Calculations on BaMg2AuGa in I4mm with r2SCAN yield a shortest Au–Ga distance of 2.63 Å, a shortest Mg–Au distance of 2.82 Å and a shortest Ba–Ga distance of 3.58 Å. Calculations on MgPtSi in Pnma with r2SCAN yield a shortest Pt–Si distance of 2.41 Å and a shortest Mg–Si distance of 2.80 Å. With r2SCAN, we obtain for SrCuSbS3 in Pbam a shortest Cu–S distance of 2.29 Å, a shortest Sb–S distance of 2.45 Å and a shortest Sr–S distance of 2.99 Å. Calculations on TiFeCo6 in P4/mmm with r2SCAN yield a dNN(Co–Co) of 2.47 Å, a shortest Fe–Co distance of 2.50 Å and a shortest Ti–Co distance of 2.53 Å. With r2SCAN+U, we obtain for K2NiPd2O6 in C2/m a shortest Pd–O distance of 2.02 Å, a shortest Ni–O distance of 2.08 Å and a shortest K–O distance of 2.66 Å. Calculations on NbRuZn4 in F-43m with r2SCAN yield a dNN(Zn–Zn) of 2.44 Å, a shortest Nb–Zn distance of 2.87 Å and a shortest Ru–Zn distance of 2.87 Å. Calculations on AgZn2Al in Pmm2 with r2SCAN yield a dNN(Zn–Zn) of 2.72 Å and a shortest Ag–Al distance of 2.74 Å. With r2SCAN, we obtain for ThPu2N4 in Cmcm a shortest Pu–N distance of 2.21 Å and a shortest Th–N distance of 2.39 Å.